Simulation summary

[r2SCAN+rVV10 shifted to the HSE06 gap] Cs5Au2OI [Immm]: theoretical absorption threshold measured from the band-gap energy = 0.75 eV, optical absorption edge at 10 μm⁻¹ (direct transitions only) = 2.86 eV, direct absorption coefficient at 589 nm = 0.068 per μm, maximum theoretical PV efficiency for a 0.5-micrometer-thick absorber (direct absorption only) = 6.2 %